We ran r2SCAN with HSE06 band edges on a substitutional arsenic impurity at the silicon site in beta-YDS [C2/m] and found that its transition level ε(1+/1-) measured from the VBM is 3.82 eV, its transition level ε(1+/1-) measured down from the CBM is 2.77 eV, its transition level ε(1-/3-) measured from the VBM is 5.86 eV and its transition level ε(1-/3-) measured down from the CBM is 0.74 eV.
When ScPd6Ga [Cmmm] is calculated with r2SCAN, the ħω_p (intraband, unscreened) is 3.83 eV, the lowest of the three principal unscreened plasma energies is 3.35 eV, the ħω of the lowest plasmon is 9.42 eV, the solar-weighted absorptance of an optically thick sample is 41 %, the luminous transmittance of a 10 nm thick film is 18 % and the width of the energy range where the principal components of Re ε differ in sign is 0.00 eV.
We ran PBEsol on Cs2SrSn2Se2S2 [C2/m] and found that its electron effective mass is 0.33 m_e.
When Y3IrSe2 [Fddd] is calculated with r2SCAN, the density of electronic states at εF is 0.64 per eV per atom.
We ran r2SCAN on YSc5As6 [C2/m] and found that its ε′(633 nm) is 8.7 and its imaginary permittivity ε″ at 633 nm is 14.
When Ti2Ni4InGa [P4/mmm] is calculated with HSEsol (remark: doubtful: it relaxed to a cell whose proportions differ from the given one's by over 8%), the calculated energy band gap is 0.00 eV.
We ran r2SCAN+U on CaNiSnO(PO4)2 [Pnma] and found that its absolute local spin moment on Ni including SOC is 1.73 Bohr magnetons.
We ran r2SCAN on Ag4Bi2O5 [Pnna] (at a temperature of 300 K) and found that its frequency below which phonons contribute 50% of κL is 27 cm⁻¹ and its frequency below which phonons contribute 90% of κL is 302 cm⁻¹.
When Sr2ScPd4Sb3 [P-4m2] is calculated with r2SCAN, the 5p orbital population per Sb atom (occupied states) is 3.9 and the barycentre of the filled part of the Sb 5p band referenced to the Fermi energy is -3.23 eV.
We ran r2SCAN with spin–orbit coupling on hole carriers in SrZnCl4 [I4_1/a] and found that its thermoelectric power at 300 K and a carrier density of 1e+18 cm⁻³ is 698 μV/K, its thermoelectric power at 300 K and a carrier density of 1e+19 cm⁻³ is 500 μV/K, its thermoelectric power at 300 K and a carrier density of 1e+20 cm⁻³ is 308 μV/K and its thermoelectric power at 300 K and a carrier density of 1e+21 cm⁻³ is 137 μV/K.
We ran r2SCAN+rVV10 on TiPtSi [F-43m] and found that its formation energy from the elements is -1.04 eV atom⁻¹.
When NbFe9Al2 [P4/mmm] is calculated with r2SCAN, the average Nb Bader charge is 0.87 e, the average Fe Bader charge is -0.43 e and the average Al Bader charge is 1.48 e.
When BaSr5As4 [C2/m] is calculated with r2SCAN+rVV10 shifted to the HSE06 gap, the calculated E_onset − Eg is 0.41 eV, the energy at which direct absorption first reaches 10 per micrometre is 1.93 eV, the direct absorption coefficient at 589 nm is 17 per μm and the η_max of an ideal 0.5 μm thick solar cell (direct transitions only) is 11.4 %.
We ran HSE06 on CsBSe2 [C2/c] and found that its calculated minimum direct energy gap is 3.55 eV and its calculated E_gap with SO coupling is 3.29 eV.
We ran PBEsol with spin–orbit coupling on Zr6GaBi2 [P-62m] and found that its intrinsic resistivity at 300 K is 49.0 μΩ-cm.
We ran r2SCAN+rVV10 with HSE06 band edges on Ir(001) on WO3(010) (monoclinic tungsten trioxide structure) and found that its φBn is 0.12 eV.
We ran HSE06 on AgHg2InSe4 [I-42m] and found that its atomic volume is 28.9 Å³/atom.
We ran LDA on Zr2InAl [P4/mmm] (+0.5% equibiaxial strain in (100)) and found that its lowest zone-centre optic mode frequency (negative when imaginary) is 102.6 cm⁻¹.
We ran r2SCAN+rVV10 on NaPb2InCl6 [R3] and found that its in-plane (ab) electron effective mass is 2.8 m_e and its effective electron mass in the c direction is 1.6 m_e.
We ran r2SCAN on Ti3NbRh2 [P4/mmm] and found that its niobium electric field gradient (Vzz) is 9.31 ×10²¹ V/m², its Nb-site field-gradient asymmetry parameter is 0.00, its magnitude of the Nb quadrupole coupling constant is 72.0 MHz, its highest Nb NQR frequency is 12.0 MHz, its rhodium electric field gradient (Vzz) is -6.28 ×10²¹ V/m² and its Rh-site field-gradient asymmetry parameter is 0.00.
We ran r2SCAN on TiPd6Zn5 [P2/m] and found that its atomic volume is 14.2 Å³/atom.
When a missing sulfur atom in 1T-platinum(IV) sulfide is calculated with r2SCAN+rVV10 with HSE06 band edges, the N_unpaired (q = 0) is 0.00 and the N_unpaired (q = -1) is 1.
We ran r2SCAN on Mg3FePt4 [P4/mmm] and found that its calculated energy band gap is 0.00 eV.
When ScZrIr [Pnma] is calculated with r2SCAN, the Sc 3d PDOS at EF (states/eV/Sc atom) is 0.85, the Zr 4d PDOS at EF (states/eV/Zr atom) is 0.95 and the Ir 5d PDOS at EF (states/eV/Ir atom) is 0.23.